Computed values

Crystal; Space group; Method; Result
Y2Fe5Al5; Pmmm; DFT (r2SCAN); "energy above the convex hull 86 meV atom⁻¹; cohesive energy of the solid 4.40 eV atom⁻¹; DOS(EF) 0.53 per eV per atom; bare Sommerfeld coefficient 15.1 mJ/(mol K²); D_calc 5.04 g cm⁻³"
trigonal Ac1 Ge2 Pa1 Pt2; P-3m1; DFT (r2SCAN); "energy above the convex hull 0.0 meV atom⁻¹; cohesive energy of the solid 5.91 eV atom⁻¹; DOS(EF) 0.13 per eV per atom; bare Sommerfeld coefficient 1.86 mJ/(mol K²); D_calc 12.36 g cm⁻³; formation energy E_f calculated with spin–orbit coupling (SOC) -1.079 eV atom⁻¹"
orthorhombic Al2 Au5 Bi1; Immm; DFT (r2SCAN); "energy above the convex hull 66 meV atom⁻¹; cohesive energy of the solid 3.51 eV atom⁻¹; DOS(EF) 0.34 per eV per atom; bare Sommerfeld coefficient 6.32 mJ/(mol K²); D_calc 13.15 g cm⁻³; formation energy E_f calculated with spin–orbit coupling (SOC) -0.173 eV atom⁻¹"
monoclinic As2 Bi3 La6 Te1; C2/m; r²SCAN+rVV10; "energy above the convex hull 26 meV atom⁻¹; cohesive energy of the solid 5.04 eV atom⁻¹; DOS(EF) 0.24 per eV per atom; bare Sommerfeld coefficient 6.8 mJ/(mol K²); D_calc 7.19 g cm⁻³; formation energy E_f calculated with spin–orbit coupling (SOC) -1.569 eV atom⁻¹"
tetragonal B1 Fe2 Si1 Y1; I4mm; DFT (r2SCAN); "energy above the convex hull 98 meV atom⁻¹; cohesive energy of the solid 5.27 eV atom⁻¹; DOS(EF) 0.19 per eV per atom; bare Sommerfeld coefficient 2.25 mJ/(mol K²); D_calc 5.98 g cm⁻³"
rhombohedral Ag6 Cl12 Ir1; R-3; r²SCAN+rVV10; "energy above the convex hull 5 meV atom⁻¹; cohesive energy of the solid 2.89 eV atom⁻¹; DOS(EF) 0.49 per eV per atom; bare Sommerfeld coefficient 21.7 mJ/(mol K²); D_calc 4.93 g cm⁻³; formation energy E_f calculated with spin–orbit coupling (SOC) -0.670 eV atom⁻¹"
hexagonal Al1 P2 Zr6; P-62m; DFT (r2SCAN); "energy above the convex hull 68 meV atom⁻¹; cohesive energy of the solid 5.82 eV atom⁻¹; DOS(EF) 0.27 per eV per atom; bare Sommerfeld coefficient 5.76 mJ/(mol K²); D_calc 6.00 g cm⁻³"
TiRhZnAl; F-43m; DFT (r2SCAN); "energy above the convex hull 54 meV atom⁻¹; cohesive energy of the solid 4.48 eV atom⁻¹; DOS(EF) 0.13 per eV per atom; bare Sommerfeld coefficient 1.20 mJ/(mol K²); D_calc 7.08 g cm⁻³"
monoclinic Ge1 La2 Pd2; C2/c; DFT (r2SCAN); "energy above the convex hull 41 meV atom⁻¹; cohesive energy of the solid 4.90 eV atom⁻¹; DOS(EF) 0.24 per eV per atom; bare Sommerfeld coefficient 2.85 mJ/(mol K²); D_calc 8.27 g cm⁻³"
Ba6AsTe2Br3; C2/m; r²SCAN+rVV10; "energy above the convex hull 7 meV atom⁻¹; cohesive energy of the solid 4.13 eV atom⁻¹; DOS(EF) 0.36 per eV per atom; bare Sommerfeld coefficient 10.2 mJ/(mol K²); D_calc 5.01 g cm⁻³; formation energy E_f calculated with spin–orbit coupling (SOC) -1.975 eV atom⁻¹"
monoclinic As5 La6; C2/m; r²SCAN+rVV10; "energy above the convex hull 19 meV atom⁻¹; cohesive energy of the solid 5.35 eV atom⁻¹; DOS(EF) 0.47 per eV per atom; bare Sommerfeld coefficient 12.2 mJ/(mol K²); D_calc 5.79 g cm⁻³"
tetragonal Cr1 Mo1 Rh2; I4/mmm; DFT (r2SCAN); "energy above the convex hull 80 meV atom⁻¹; cohesive energy of the solid 5.11 eV atom⁻¹; DOS(EF) 0.88 per eV per atom; bare Sommerfeld coefficient 8.28 mJ/(mol K²); D_calc 10.54 g cm⁻³"